Formula, Space group, Method, B0 [GPa]
InZnMg6, "P4/mmm, #123", r²SCAN, 45
SnAu4Ag, "C2/m, #12", r²SCAN, 121
Ti3V3MoCo, Fmm2, MACE-MPA-0 (machine-learned potential), 129
Ru8NiSr7F48, "P1, #1", r²SCAN, 42
Ho4Si3B8, "P4/mbm, #127", r²SCAN, 121
Sr2AsF, "Pmmn, #59", r²SCAN, 46
Al3Cu2Ca, "P6/mmm, #191", PBEsol, 88
Mo4K2O13, "P-1, #2", r²SCAN, 30
Sn3Pd4Y, "Pm, #6", r²SCAN, 113
C12H8CoN8, "P-1, #2", r2SCAN+rVV10, 17
Nb2Sc4C3O3, "P-3m1, #164", r²SCAN, 210
Cu4Zr3Mg, "I4/mmm, #139", r²SCAN, 116
CsSbN2, "Fd-3m, #227", PET-OMat-S (machine-learned potential), 66
AlCd2CuTe4, "I-42m, #121", r²SCAN, 47
ZnY4PSe2, "P2/m, #10", r²SCAN, 74
ZrScYBaO6, "R3, #146", r²SCAN, 147
AlCo6Mn5, "Cmmm, #65", r²SCAN, 204
P4Se5, "P21, #4", r2SCAN+rVV10, 11
Ni2Pd13, P-1, r²SCAN, 181
TaCuRb2Se4, "Fddd, #70", r2SCAN+rVV10, 22
Rh6Sc2C, "Fm-3m, #225", r²SCAN, 222
InGa3Sb3As, Pm, MACE-MPA-0+D3(BJ) (machine-learned potential), 55
Sb4SeSTe4, "Pm, #6", rev-vdW-DF2, 29
Mn2NdBaO5, "P4/mmm, #123", r2SCAN+U, 132